Calculated properties

NaNiP<sub>3</sub>O<sub>9</sub> [R3] / r2SCAN+U / cell volume (hexagonal axes, Z = 3) 578.3 Å³
Ba<sub>3</sub>Zr<sub>2</sub>HfO<sub>9</sub> [P4/mmm] / r2SCAN / cell volume (15 atoms) 221.0 Å³ / volume per atom 14.73 Å³
calcite-type vanadium(III) borate / HSEsol / cell volume (hexagonal axes) 261.6 Å³ / number of atoms in the cell 30
GaNbO4 [I-4] / HSE06 / cell volume (Z = 2) 297.5 Å³
K<sub>2</sub>Mg<sub>2</sub>O<sub>3</sub> [P2<sub>1</sub>/c] / r2SCAN / cell volume (14 atoms) 209.9 Å³ / volume per atom 14.99 Å³
Sn<sub>4</sub>As<sub>3</sub> [R-3m] / HSE06+D3 / cell volume (hexagonal axes) 504.4 Å³ / number of formula units Z 3 / volume per atom 24.02 Å³
KCdSb<sub>3</sub>O<sub>6</sub> [R3] / r2SCAN / cell volume (hexagonal axes) 667.6 Å³ / number of formula units Z 3
TlSbO<sub>3</sub> [I4<sub>1</sub>32] / r2SCAN+rVV10 / cell volume 607.2 Å³ / number of atoms in the cell 40
Na<sub>2</sub>CaSnSTe<sub>3</sub> [Cm] / r2SCAN / cell volume 597.0 Å³ / number of formula units Z 2
BaZnIn [P63/mmc] / r2SCAN / cell volume (6 atoms) 193.3 Å³
CoGaGe [Pnma] / r2SCAN / cell volume 163.0 Å³ / number of formula units Z 4
La<sub>3</sub>CrSnO<sub>8</sub> [Cmcm] / PBE+U / cell volume 835.6 Å³ / number of formula units Z 4
Sr<sub>2</sub>Si<sub>3</sub> [Cmcm] / r2SCAN / cell volume (Z = 4) 492.0 Å³
Mg4Ti7O13(BO3) [P1] / r2SCAN+U / cell volume (28 atoms) 312.5 Å³
CoRh<sub>2</sub>Pd [I-4m2] / r2SCAN / cell volume 109.9 Å³ / number of formula units Z 2 / volume per atom 13.73 Å³
Cs<sub>2</sub>RbAg<sub>3</sub>Sb<sub>2</sub> [R-3m] / r2SCAN+rVV10 / cell volume (hexagonal axes, Z = 3) 853.9 Å³ / volume per atom 35.58 Å³
SrRu<sub>2</sub>P<sub>2</sub> [I4/mmm] / PBEsol / cell volume (10 atoms) 177.5 Å³
TaZn<sub>2</sub> [Fd-3m] / r2SCAN / cell volume 348.8 Å³ / number of atoms in the cell 24
PrCu2P2 [P4/nmm, No. 129] / PBEsol / cell volume 156.0 Å³ / number of atoms in the cell 10
Pd<sub>3</sub>Ni [C2/c] / PBEsol / cell volume 219.4 Å³ / number of formula units Z 4 / volume per atom 13.71 Å³
AsNiO<sub>3</sub> [Pnma] / PET-OMat-S (machine-learned potential) (remark: not the ground state) / cell volume (20 atoms) 219.8 Å³
Sr<sub>2</sub>CdH<sub>6</sub> [I4/mmm] / LDA / cell volume (18 atoms) 214.2 Å³
perovskite BaZrS3 [Pnma] / PET-OMat-S (machine-learned potential) / cell volume 508.1 Å³ / number of formula units Z 4 / volume per atom 25.41 Å³
Au<sub>4</sub>In [Imma] / PBEsol / cell volume 360.3 Å³ / number of formula units Z 4